DFT results

Crystal & Space group & Functional & M_tot [μB per formula unit] \\
\hline
Zr6BSe3 & P6322, No. 182 & PBE & 0.00 \\